First-principles data

Crystal & Space group & Case & Theory & Result \\
\hline
Y$_3$CuO & #63 & - & r2SCAN & principal EFG component V$_{zz}$ at the Cu site 4.34 ×10²¹ V/m²; asymmetry parameter of the electric field gradient at Cu 0.59; abs(C$_Q$) for Cu 23.1 MHz; highest pure quadrupole resonance frequency of copper 12.2 MHz; principal EFG component V$_{zz}$ at the O site -0.60 ×10²¹ V/m²; asymmetry parameter of the electric field gradient at O 0.71 \\
La2Rh2SiGeN2 & Imma & at 2.5 GPa & PBEsol+DMFT & maximum PM-phase persistent d-shell moment 0.007 Bohr magnetons; largest instantaneous d-shell magnetic moment 1.166 Bohr magnetons; quasiparticle mass renormalisation 1.027 \\